Q: What does r2SCAN+U give for hexagonal TlNiF3 (P63/mmc)?
A: The Pugh ratio (K/G) is 2.39, the compressional wave velocity is 3.94 km/s, the transverse sound velocity is 2.04 km/s, the Debye velocity is 2.28 km/s, the θD is 281 K and the κph,min is 0.76 W/(m·K).

Q: What does r2SCAN+rVV10 give for La4N2Te3 (Pnma, #62)?
A: The Pugh ratio (K/G) is 2.13, the compressional wave velocity is 3.74 km/s, the transverse sound velocity is 2.01 km/s, the Debye velocity is 2.24 km/s, the θD is 218 K and the κph,min is 0.46 W/(m·K).

Q: What does r²SCAN give for AgMg2GaS4 (I-42m)?
A: The Pugh ratio (K/G) is 3.01, the compressional wave velocity is 5.24 km/s, the transverse sound velocity is 2.52 km/s, the Debye velocity is 2.83 km/s, the θD is 300 K and the κph,min is 0.73 W/(m·K).

Task: estimate the r2SCAN+rVV10 result for Te2Tm (P4/nmm, #129) (remark: metallic, and in good metals electrons carry most of the heat).
Answer: Pugh ratio (K/G) 2.41, compressional wave velocity 3.54 km/s, transverse sound velocity 1.83 km/s, Debye velocity 2.05 km/s, θD 201 K and κph,min 0.44 W/(m·K)

Q: What does r2SCAN+rVV10 give for K3La2BiS6 (C2/m)?
A: The Pugh ratio (K/G) is 1.69, the compressional wave velocity is 4.43 km/s, the transverse sound velocity is 2.55 km/s, the Debye velocity is 2.83 km/s, the θD is 277 K and the κph,min is 0.57 W/(m·K).

Task: estimate the r²SCAN result for AlAuTi2 (P4/mmm, #123) (remark: metallic, and in good metals electrons carry most of the heat).
Answer: Pugh ratio (K/G) 2.20, compressional wave velocity 5.21 km/s, transverse sound velocity 2.77 km/s, Debye velocity 3.10 km/s, θD 363 K and κph,min 0.93 W/(m·K)

Task: estimate the r²SCAN result for Ru5Si3 (P63/mcm, #193) (remark: metallic, and in good metals electrons carry most of the heat).
Answer: Pugh ratio (K/G) 2.23, compressional wave velocity 6.61 km/s, transverse sound velocity 3.51 km/s, Debye velocity 3.92 km/s, θD 494 K and κph,min 1.4 W/(m·K)

Task: estimate the r2SCAN+rVV10 result for AsSb2Se2 (C2/m, #12).
Answer: Pugh ratio (K/G) 1.66, compressional wave velocity 3.13 km/s, transverse sound velocity 1.81 km/s, Debye velocity 2.01 km/s, θD 200 K and κph,min 0.42 W/(m·K)